Crystal & Symmetry & Functional & Result \\
\hline
LaPd & Cmcm & DFT (r2SCAN) & directionally averaged linear thermal expansion coefficient α$_L$ at 100 K 11.3 10⁻⁶/K; directionally averaged linear thermal expansion coefficient α$_L$ at 200 K 12.7 10⁻⁶/K; directionally averaged linear thermal expansion coefficient α$_L$ at 400 K 13.1 10⁻⁶/K; directionally averaged linear thermal expansion coefficient α$_L$ at 500 K 13.2 10⁻⁶/K; directionally averaged linear thermal expansion coefficient α$_L$ at 700 K 13.3 10⁻⁶/K \\
HfGeO4 & I41/a & DFT (r2SCAN) & directionally averaged linear thermal expansion coefficient α$_L$ at 1000 K 6.5 10⁻⁶/K; directionally averaged linear thermal expansion coefficient α$_L$ at 1300 K 6.6 10⁻⁶/K \\
perovskite YTiO$_3$ & - & r2SCAN+U & directionally averaged linear thermal expansion coefficient α$_L$ at 100 K 4.1 10⁻⁶/K; directionally averaged linear thermal expansion coefficient α$_L$ at 200 K 7.8 10⁻⁶/K; directionally averaged linear thermal expansion coefficient α$_L$ at room temperature 9.6 10⁻⁶/K; directionally averaged linear thermal expansion coefficient α$_L$ at 400 K 10.4 10⁻⁶/K; directionally averaged linear thermal expansion coefficient α$_L$ at 500 K 10.8 10⁻⁶/K; directionally averaged linear thermal expansion coefficient α$_L$ at 700 K 11.2 10⁻⁶/K \\
PbSnTe$_2$ & R3m & r2SCAN+rVV10 & directionally averaged linear thermal expansion coefficient α$_L$ at 1000 K 11.7 10⁻⁶/K \\
Cu$_2$CdGeTe$_4$ & I$\bar{4}$2m & r2SCAN+rVV10 & directionally averaged linear thermal expansion coefficient α$_L$ at 100 K 5.9 10⁻⁶/K; directionally averaged linear thermal expansion coefficient α$_L$ at 200 K 8.6 10⁻⁶/K; directionally averaged linear thermal expansion coefficient α$_L$ at room temperature 9.2 10⁻⁶/K; directionally averaged linear thermal expansion coefficient α$_L$ at 400 K 9.5 10⁻⁶/K; directionally averaged linear thermal expansion coefficient α$_L$ at 500 K 9.6 10⁻⁶/K; directionally averaged linear thermal expansion coefficient α$_L$ at 700 K 9.8 10⁻⁶/K \\
Ti5Ge3 & P63/mcm & DFT (r2SCAN) & directionally averaged linear thermal expansion coefficient α$_L$ at 1000 K 9.7 10⁻⁶/K \\
Fe$_2$Al$_3$Si & Fd$\bar{3}$m & DFT (r2SCAN) & directionally averaged linear thermal expansion coefficient α$_L$ at 1000 K 12.1 10⁻⁶/K; directionally averaged linear thermal expansion coefficient α$_L$ at 1300 K 12.0 10⁻⁶/K \\
SrCu$_2$O$_2$ & I4$_1$/amd & DFT (r2SCAN) & directionally averaged linear thermal expansion coefficient α$_L$ at 100 K 9.6 10⁻⁶/K; directionally averaged linear thermal expansion coefficient α$_L$ at 200 K 12.9 10⁻⁶/K; directionally averaged linear thermal expansion coefficient α$_L$ at room temperature 14.0 10⁻⁶/K; directionally averaged linear thermal expansion coefficient α$_L$ at 400 K 14.5 10⁻⁶/K; directionally averaged linear thermal expansion coefficient α$_L$ at 500 K 14.7 10⁻⁶/K \\